DFT results

TaZr2S5Se (space group P3m1)
functional: HSE06+D3(BJ)
calculated E<sub>g</sub>: 0.00 eV